First-principles data

Ce1 Tl1 Zn1 [P63/mmc, No. 194]; r2SCAN meta-GGA; absolute local spin moment on Ce including SOC: 1.14 μB
YPuO4 [P4/mmm]; r2SCAN meta-GGA; absolute local spin moment on Pu including SOC: 2.75 μB; net spin moment μS from a spin-orbit calculation: 2.86 μB per formula unit
Cl3 Gd5 O10 Te2 [C2/m, No. 12]; r2SCAN meta-GGA; absolute local spin moment on Gd including SOC: 6.82 μB
Ca1 Eu2 O6 Te1 [R-3, No. 148]; r2SCAN meta-GGA; absolute local spin moment on Eu including SOC: 6.70 μB; net spin moment μS from a spin-orbit calculation: 13.94 μB per formula unit
Ga1 Ir1 Mn1 [P-62m, No. 189]; r2SCAN meta-GGA; absolute local spin moment on Mn including SOC: 3.79 μB
I2 Te2 U1 [C2/m, No. 12]; r2SCAN+rVV10; absolute local spin moment on U including SOC: 2.04 μB
Cl6 Cs1 Li2 U1 [C2/c, No. 15]; r2SCAN+U; absolute local spin moment on U including SOC: 2.59 μB; net spin moment μS from a spin-orbit calculation: 2.90 μB per formula unit
Li6UTi2N6 [P-31m]; r2SCAN meta-GGA; absolute local spin moment on U including SOC: 0.76 μB; absolute local spin moment on Ti including SOC: 0.35 μB
Br8 K1 Np1 Pb2 [P2/m, No. 10]; r2SCAN+rVV10; absolute local spin moment on Np including SOC: 3.62 μB; net spin moment μS from a spin-orbit calculation: 3.88 μB per formula unit
O6 Sb1 U1 Zn1 [P-31c, No. 163]; r2SCAN+U; absolute local spin moment on U including SOC: 0.87 μB
CePo2 [P4/nmm]; r2SCAN+rVV10; absolute local spin moment on Ce including SOC: 1.08 μB
N1 Ti3 Tl1 [Pm-3m, No. 221]; r2SCAN meta-GGA; absolute local spin moment on Ti including SOC: 0.47 μB